Q: What does DFT-r2SCAN give for Ba3MgZn (space group Cmcm)?
A: The minimum barium–zinc bond distance d<sub>min</sub> is 3.58 Å and the minimum barium–magnesium bond distance d<sub>min</sub> is 3.61 Å.

Q: What does rVV10 give for a freestanding sheet of Se<sub>6</sub>SnVZr (space group Cm) (1-layer)?
A: The cleaving energy is 0.41 J m⁻².